DFT results

According to r²SCAN, ZrHfSi2O8 (I-4m2, #119) has an isochoric specific heat at 298 K of 0.437 J/(g K).

At the r²SCAN+U+rVV10 level, CrInF3 (C2/m, #12) shows a bulk over shear modulus of 2.27, a longitudinal sound speed of 3.13 km/s, a transverse sound speed of 1.65 km/s, a mean sound speed of 1.84 km/s, a Debye temperature of 221 K and a minimum lattice thermal conductivity of 0.58 W/(m K).

According to HSE, NbTi2SiGe5 (C2, #5) has a volume of 15.4 Å³/atom.

At the r²SCAN level, NiGeSe (Pca21, #29) shows a volume of 16.2 Å³/atom.

At the r²SCAN level, Al3Cr4Sc2C3 (C2/c, #15) shows a log moment slope with log volume of 1.94 and a hydrostatic bulk modulus of 138 GPa.

According to r²SCAN, CrSr3O6 (Cmc21, #36) has a volume of 17.2 Å³/atom.

According to r²SCAN+rVV10, RuN3F2 (P-1, #2) has a highest vibration at Γ, without the longitudinal shift of 2253 cm⁻¹, a scattering efficiency of the strongest Raman line between 120 and 400 cm⁻¹ of 217.7 10⁻⁹ per cm and steradian, a share of the strongest Raman line between 120 and 400 cm⁻¹ in the spectrum's area of 8 % and a scattering efficiency of all the Raman lines between 120 and 400 cm⁻¹, longitudinal ones aside of 485.8 10⁻⁹ per cm and steradian.

According to HSE, Cd5Mg3S7Te (Cm) has a density of 4.018 g/cm³, a mean distance to the nearest neighbour of 2.506 Å, a lattice constant a of 14.46 Å, a lattice constant b of 8.346 Å, a lattice constant c of 6.759 Å and a β of the conventional cell of 90.24 °.

At the r²SCAN level, AgCaF3 (R3c, #161) shows a density of 4.39 g/cm³, an energy above competing phases of 75 meV/atom and a cohesive energy of 4.45 eV/atom.

At the SevenNet-0 (machine-learned potential) level, Nb2Sr2O7 (Cmc21, #36) shows a lowest optical phonon at the zone centre (negative if imaginary) of 39.59 cm⁻¹.

According to r²SCAN, Sc2SeTe (R-3m, #166) has a phonon-limited resistivity at 300 K of 72.5 μΩ cm.

At the r²SCAN level, hexagonal ZnTe (P63mc, #186) shows a band gap's slope at 300 K (by thermal expansion) of -0.17 meV/K, a band gap's zero point shift (by thermal expansion) of -23 meV and a band gap's shift at 300 K (by thermal expansion) of -58 meV.

At the r²SCAN+rVV10 level, HgBF4 (C2/m, #12) shows a formation energy of -2.55 eV/atom.

According to M11-L, AlSI (C2/m, #12) has a theoretical band gap of 2.40 eV.

According to HSE, WAl3Sc3O12 (R3, #146) has a density of 4.956 g/cm³, a mean distance to the nearest neighbour of 1.898 Å, a lattice constant a of 9.087 Å, a lattice constant c of 8.316 Å and a mean distance from the Al site to its 6 nearest neighbours of 2.020 Å.

According to HSE, Ca3K2Si3O10 (C2/c, #15) has a theoretical band gap of 6.69 eV.